Computed values

Calculations on a vacant Te site (Va_Te) in Cu2BeSiTe4 in I-42m (in the growth limit that most favours this defect) with r2SCAN+rVV10 with HSE06 band edges yield a formation energy E_f of the defect with charge 0 for a Fermi level at the top of the valence band of 2.30 eV, a formation energy E_f of the defect with charge -2 for a Fermi level at the top of the valence band of 3.52 eV and a formation energy E_f of the defect with charge -3 for a Fermi level at the top of the valence band of 5.17 eV.
With LDA, we obtain for InBiTe2 in C2/m a volume of 36.0 Å3/atom.
Calculations on CrBr3 in R-3 with r2SCAN+U+rVV10 yield a conduction-band effective mass parallel to the ab plane of 5.6 m_0 and a m_e* along c of 3.2 m_0.
With r2SCAN, we obtain for PrHo3S6 in P2_1/m (300 K) an upper cut-off frequency enclosing 50% of the integrated spectral thermal conductivity κ(ω) of 43 1/cm and an upper cut-off frequency enclosing 90% of the integrated spectral thermal conductivity κ(ω) of 102 1/cm.